DFT results

We ran r²SCAN+rVV10 with HSE06 band edges on a substitutional Li impurity at the Cd site in orthorhombic Hg₃CdS₄ (space group Pmn2₁, orthorhombic) and found that its charge-state transition level (-1/+1) referenced to the VBM is 0.21 eV and its charge-state transition level (-1/+1) under the CBM is 0.68 eV.
We ran DFT (r2SCAN) on a missing Si atom in zircon-type ZrSiO₄ (remark: the host may rearrange around v_Si(-1); v_Si can rearrange into a lower defect) and found that its charge-state transition level (-4/-1) referenced to the VBM is 2.06 eV.
We ran hybrid DFT (HSE06) on a substitutional Ge impurity at the As site in hexagonal CaCuAs (space group P6₃/mmc, hexagonal) and found that its charge-state transition level (-1/0) referenced to the VBM is 0.00 eV and its charge-state transition level (-1/0) under the CBM is 0.52 eV.
We ran hybrid DFT (HSE06) on a missing H atom in monoclinic C₆H₃Cl₂OTl (space group P2₁/c, monoclinic) (4e site (0.14, 0.68, 0.57)) and found that its charge-state transition level (-1/0) referenced to the VBM is 1.53 eV and its charge-state transition level (-1/0) under the CBM is 2.25 eV.
We ran hybrid DFT (HSE06) on a missing Cd atom in orthorhombic CdBeSe₂ (space group Pna2₁, orthorhombic) and found that its charge-state transition level (-2/-1) referenced to the VBM is 0.83 eV and its charge-state transition level (-2/-1) under the CBM is 1.99 eV.
We ran r²SCAN with HSE06 band edges on O vacancy in R-Nb2O5 (space group C2/m) (site 4i at 0.15 0 0.51) (remark: further charges may be stable) and found that its charge-state transition level (+1/+2) referenced to the VBM is 3.33 eV.
When a pair made of a substitutional P impurity at the N site and a substitutional Be impurity at the Ga site in GaN is calculated with hybrid DFT (HSE06) (remark: Be_Ga–P_N can rearrange into a lower defect), the charge-state transition level (0/+1) referenced to the VBM is 0.81 eV, the charge-state transition level (0/+1) under the CBM is 2.39 eV, the charge-state transition level (-1/0) referenced to the VBM is 1.14 eV and the charge-state transition level (-1/0) under the CBM is 2.06 eV.
When Co on Si's site in Ba5Si2N6 (space group P212121) (site 4a at 0.19 0.63 0.81) is calculated with hybrid DFT (HSE06), the charge-state transition level (-2/-1) referenced to the VBM is 1.98 eV and the charge-state transition level (-2/-1) under the CBM is 0.50 eV.